compound; symmetry; theory; result
La6CO2N2; C2/m; r2SCAN; "occupation n_5d per La atom 1.7; mean energy of the filled lanthanum 5d states measured from the Fermi level -2.40 eV; occupation n_4f per La atom 0.2; mean energy of the filled lanthanum 4f states measured from the Fermi level -2.49 eV; occupation n_2p per C atom 3.0; mean energy of the filled carbon 2p states measured from the Fermi level -1.72 eV"
PdCuZnAl; P4mm; r2SCAN; "occupation n_3p per Al atom 2.6; mean energy of the filled aluminum 3p states measured from the Fermi level -4.30 eV"
CaNbO2N; Pmc2_1; r2SCAN; "occupation n_4d per Nb atom 2.7; occupied Nb 4d band centre relative to the VBM -3.74 eV; occupation n_2p per O atom 5.0; occupied O 2p band centre relative to the VBM -3.12 eV; occupation n_2p per N atom 4.2; occupied N 2p band centre relative to the VBM -1.90 eV"
Ag2MgF4; Cmmm; r2SCAN; "occupation n_4d per Ag atom 9.9; occupied Ag 4d band centre relative to the VBM -0.98 eV; occupation n_2p per F atom 5.8; occupied F 2p band centre relative to the VBM -3.55 eV"